InAl3As3Sb in Ima2 by LAK -> cell volume 855.8 Å³, number of formula units Z 4
cubic AuZnIn in F-43m, cubic by r2SCAN -> unit cell volume (Z = 4) 250.1 Å³, volume per atom 20.85 Å³
monoclinic Cd2Sn2Sb3P in C2, monoclinic by HSEsol -> cell volume V 498.7 Å³, number of formula units Z 2
rhombohedral AgBS2 in R3c, rhombohedral by r²SCAN+rVV10 -> unit cell volume (hexagonal axes) 1311 Å³, number of formula units Z 18, volume per atom 18.21 Å³
orthorhombic LaAgAu in Pnma, orthorhombic by PBEsol -> unit-cell volume 278.0 Å³, number of atoms in the cell 12
orthorhombic GeSi4C5 in Imm2, orthorhombic by PET-OMat-S (machine-learned potential) -> volume of the unit cell (20 atoms) 216.0 Å³
tetragonal PtNi3Al4 in P4/mmm, tetragonal by SevenNet-l3i5 (machine-learned potential) -> unit cell volume (Z = 1) 101.8 Å³
orthorhombic CdZn4S2Se3 in Imm2, orthorhombic by PBEsol -> cell volume V 442.0 Å³, number of formula units Z 2, volume per atom 22.10 Å³
orthorhombic InGa5NPBi4 in Pmm2, orthorhombic by HSE06 -> unit cell volume 315.8 Å³, number of atoms in the cell 12
Lu6Si4O17 in P2/c by r2SCAN -> volume of the unit cell (Z = 2) 686.3 Å³
Cs2CuAmCl6 in Fm-3m by r²SCAN+rVV10 -> cell volume V (Z = 4) 1133 Å³
orthorhombic LiSrLaS3 in Pnma, orthorhombic by r2SCAN -> conventional cell volume (Z = 4) 550.1 Å³, volume per atom 22.92 Å³
hexagonal NaBrF2 in P63/mmc, hexagonal by TM -> conventional cell volume (Z = 2) 142.0 Å³
monoclinic V3B2O8 in C2/m, monoclinic by PBE -> unit cell volume 224.6 Å³, number of formula units Z 2
tetragonal TiCuAl2 in P4/mmm, tetragonal by r2SCAN -> unit cell volume 57.77 Å³, number of formula units Z 1
orthorhombic Ti4CoAl7 in Pmmm, orthorhombic by r2SCAN (remark: not the ground state; doubtful) -> unit cell volume 183.2 Å³, number of atoms in the cell 12